At the r2SCAN + spin-orbit coupling level, holes in Mg2CdZnO4 (space group I-42m) shows a peak thermoelectric power factor per relaxation time at 300 K of 16 ×10¹⁰ W/(m K² s), a peak thermoelectric power factor per relaxation time at 600 K of 37 ×10¹⁰ W/(m K² s) and a peak thermoelectric power factor per relaxation time at 900 K of 46 ×10¹⁰ W/(m K² s).